{"compound": "magnesium zinc oxide Mg₃ZnO₄", "space_group": "#65", "system": "p-type transport", "method": "r²SCAN+SOC", "thermopower S with 1e+18 carriers/cm³ at 600 K [μV/K]": 907, "thermopower S with 1e+19 carriers/cm³ at 600 K [μV/K]": 708, "thermopower S with 1e+20 carriers/cm³ at 600 K [μV/K]": 510, "thermopower S with 1e+21 carriers/cm³ at 600 K [μV/K]": 311}